DFT results

## cubic ordered GaAs₀.₂₅P₀.₇₅ [P-43m], Ga hopping between interstitial positions, ion charge: 3, path: the easiest
r²SCAN on a learned potential's paths results
migration barrier: 0.79 eV

## GaAs, Zn migration by the vacancy mechanism, zinc-blende, on Ga's site, paired with a vacancy of Ga, charge -4
HSE06 hybrid DFT results
remark: The guest and the vacancy have formal charges of one sign, so they may repel, and be kept together only by the definition; this method missed its lab check
migration barrier (in all three dimensions): 2.05 eV

## InGaZnO4 [P2/m], Na migration by the interstitial mechanism, ordered crystalline, charge +1
HSE06 hybrid DFT results
migration barrier (along [0 1 0]): 0.73 eV

## hexagonal lanthanum sesquioxide, Sn–vacancy pair moving on the La sublattice, -2 charge state
r2SCAN meta-GGA results
migration barrier (within the (0 0 1) plane): 1.52 eV
top of the highest hop in which the guest moves: 1.46 eV
upper bound on the migration barrier (in all three dimensions): 2.02 eV

## Ge (germanium), Zn hopping between interstitial positions, +2 charge state
RPA+ on r²SCAN's orbitals results
migration barrier (in all three dimensions): 0.23 eV

## AlAs (aluminium arsenide), Be hopping between interstitial positions, +2 charge state
HSE06 hybrid DFT results
migration barrier (in all three dimensions): 0.96 eV

## 4H-carborundum, K hopping between interstitial positions, +1 charge state
RPA+ on r²SCAN's orbitals results
remark: r2SCAN's barrier changed by -0.42 eV from the smaller supercell to the larger, so it may not be converged in the cell's size; At the highest saddle the closed shell isn't the lowest electronic state; r2SCAN's gap at that k-point is only 0.47 eV in one structure, and the RPA is unsure at small gaps; this method missed its lab check
migration barrier (within the (0 0 1) plane): 1.91 eV

## corundum aluminum(III) oxide, Si hopping between interstitial positions, neutral
r2SCAN meta-GGA results
remark: this method missed its lab check
migration barrier (within the (0 0 1) plane): 2.20 eV

## tetragonal ordered Cd₀.₅Zn₀.₅Se [P-4m2], Se hopping between interstitial positions, path: the easiest
r²SCAN+rVV10 on a learned potential's paths results
migration barrier: 0.40 eV

## ZnTe (zinc telluride), Li hopping between interstitial positions, +1 charge state
r2SCAN meta-GGA results
migration barrier (in all three dimensions): 0.35 eV

## rhombohedral yttrium oxide fluoride, S hopping between interstitial positions, -2 charge state
HSE06 hybrid DFT results
remark: In r2SCAN a form with the displaced host atom further from the guest, or the host further rearranged, lies up to 0.2 eV below the lowest compact form
migration barrier (within the (0 0 1) plane): 0.92 eV

## ScTe [P63/mmc], Sc migration by the interstitial mechanism, path: the easiest
r²SCAN on a learned potential's paths results
migration barrier: 0.79 eV